Formula; Space group; expt.; Theory; C_V,m at 50 K [J/(mol K)]; C_V,m at 100 K [J/(mol K)]; C_V,m at 200 K [J/(mol K)]; C_V,m at 298 K [J/(mol K)]; C_V,m at 600 K [J/(mol K)]; C_V,m at 1000 K [J/(mol K)]
Ag2MnS3; Cc; -; r2SCAN; 57.0; 95.4; 129.0; 139.2; 147.0; 148.8
Ge2SeS; Pmc21; -; r²SCAN+rVV10; 34.4; 65.6; 88.0; 94.0; 98.4; 99.2
BiZrTaO6; P-31c; -; r2SCAN; 40.5; 81.0; 143.1; 176.4; 209.7; 218.7
Y4FeGa12; Im-3m; -; r2SCAN; 141; 299; 386; 406; 420; 422
Cd2SeS; P3m1; -; r²SCAN+rVV10; 39.6; 67.6; 88.8; 94.4; 98.4; 99.2
SrP2O6; P21/c; -; r2SCAN; 30.6; 67.5; 114.3; 144.9; 191.7; 210.6
MgHgCd2Se4; I-42m; -; r²SCAN+rVV10; 85.6; 142.4; 180.8; 190.4; 196.8; 198.4
zincblende InAs; -; heat capacity = 47.8 J/(mol K) (sphalerite, 298.2 K); r²SCAN+rVV10; 18.4; 34.0; 44.6; 47.4; 49.2; 49.6
IrO2; P42/mnm; heat capacity = 57.3 J/(mol K) (298 K); r2SCAN; 5.1; 18.0; 38.1; 51.3; 66.9; 71.7
KNd2CuS4; Cmcm; -; r2SCAN; 63.2; 126.4; 173.6; 187.2; 196.0; 198.4
HfNi2Si2; I4/mmm; -; r2SCAN; 23.5; 57.5; 94.0; 108.5; 120.0; 123.0
Ga5As3Se3; Pmm2; -; r²SCAN+rVV10; 84; 168; 236; 256; 270; 273
MgTe6O13; R-3; -; r2SCAN; 80; 186; 322; 392; 464; 486
Ca3Cu2O4Cl2; I4/mmm; -; r2SCAN; 41; 123; 205; 236; 263; 271
KMg(NH)(NH2); Pnma; -; r2SCAN; 21.7; 49.0; 88.9; 110.6; 135.1; 147.7
TlHPO3; P21/c; -; r2SCAN; 37.2; 56.4; 79.2; 94.2; 121.8; 135.6